First-principles data

crystal & symmetry & functional & result \\
\hline
Pt (111)/LiCl (001) & - & r2SCAN+rVV10 & equilibrium interfacial distance d_0 2.69 Å \\
KHgIn3 & I4mm, tetragonal & r²SCAN & free-carrier plasma energy without interband screening 5.37 eV; minimum Drude plasma frequency over polarization directions 4.79 eV; energy of the lowest plasmon mode 9.87 eV; plasmonic quality factor −ε_1/ε_2 at 633 nm 0.05; total solar absorptance of an opaque surface 37 %; VLT (10 nm film) 23 % \\